Simulation summary

Ag2FeSnSe4 [Pmn21] by DFT (r2SCAN) -> magnetic moment per formula unit 0.00 μB
MgBe2Se3 [Cmc21] by DFT (r2SCAN) -> magnetic moment per formula unit 0.00 μB
PrAsTe [Pnma] by DFT-PBE (remark: 4f moments left out) -> magnetic moment per formula unit 0.00 μB
MgSi7C7 [P3m1] by DFT-PBEsol -> magnetic moment per formula unit 0.00 μB
CsBaPuCl6 [P-31c] by r2SCAN+U -> magnetic moment per formula unit 5.00 μB
Fe5NiSi2 [P-4m2] by DFT (r2SCAN) -> magnetic moment per formula unit 11.7 μB
MgZrO3 [R3c] by DFT (r2SCAN) -> magnetic moment per formula unit 0.00 μB
FeNi5Ga2 [I4/mmm] by DFT-PBEsol (remark: another spin order may be lower) -> magnetic moment per formula unit 4.23 μB
Ba4AgGe [C2/c] by DFT (r2SCAN) -> magnetic moment per formula unit 0.19 μB
Co4Ni3Cu [Pmmm] by DFT (r2SCAN) (remark: another spin order may be lower) -> magnetic moment per formula unit 9.48 μB
LuInN2 [R-3m] by r2SCAN+rVV10 -> magnetic moment per formula unit 0.00 μB
CsLa2Te3 [P-3m1] by DFT (r2SCAN) -> magnetic moment per formula unit 0.00 μB
In7Te10 [R32] by r2SCAN+rVV10 -> magnetic moment per formula unit 0.00 μB
Pb2NpTeO8 [P21/c] by DFT (r2SCAN) -> magnetic moment per formula unit 1.00 μB
B20 CoSi by DFT (r2SCAN) -> magnetic moment per formula unit 0.00 μB
ZnHf23N12 [Pmm2] by DFT (r2SCAN) -> magnetic moment per formula unit 0.00 μB
Sm4Mn2Sb3O4 [I4/mmm] by DFT (r2SCAN) (remark: 4f moments left out) -> magnetic moment per formula unit 0.00 μB
BaHg2P2 [P-3m1] by DFT (r2SCAN) -> magnetic moment per formula unit 0.00 μB
Sn3BN5 [P21/m] by DFT (r2SCAN) -> magnetic moment per formula unit 0.00 μB
MgRh2Be4 [I4/mmm] by DFT-PBE -> magnetic moment per formula unit 0.00 μB
BaSrHfSnO6 [F-43m] by DFT (r2SCAN) -> magnetic moment per formula unit 0.00 μB
SrLaFe9Pt3InSb36 [P3] by DFT (r2SCAN) -> magnetic moment per formula unit 0.00 μB
LiGdHfO4 [Pnnm] by r2SCAN+rVV10 (remark: the magnetic order is undecided) -> magnetic moment per formula unit 0.00 μB
MnS2 [P-3m1] by SCAN+rVV10 (remark: other calculations of this phase find no net moment) -> magnetic moment per formula unit 3.0 μB
sphene (CaTiSiO5) [C2/c] by r2SCAN+rVV10 -> magnetic moment per formula unit 0.00 μB
LiCoO2 [P4/mmm] by LDA+U (remark: another spin order may be lower) -> magnetic moment per formula unit 3.49 μB
CsMnF6 [Pa-3] by r2SCAN+U (remark: the magnetic order is undecided) -> magnetic moment per formula unit 2.0 μB
InSbSe [Pnma] by r2SCAN+rVV10 -> magnetic moment per formula unit 0.00 μB
NaN5 [Cm] by hybrid DFT (HSE06) -> magnetic moment per formula unit 0.00 μB
MgNi2O3 [C2/c] by DFT (r2SCAN) (remark: not the ground state) -> magnetic moment per formula unit 4.00 μB
VReCl6 [Pmn21] by r2SCAN+U -> magnetic moment per formula unit 0.00 μB
ThFe4Al8 [I4/mmm] by DFT (r2SCAN) -> magnetic moment per formula unit 0.00 μB